Formula & Space group & Functional & Electron mass 2° off the c-axis [m0] & Electron effective mass along the b axis [m0] & me* at 2° from the (100) plane normal [m0] \\
\hline
K4PH & C2/c, no. 15 & r²SCAN+rVV10 & 0.39 & 1.3 & 1.9 \\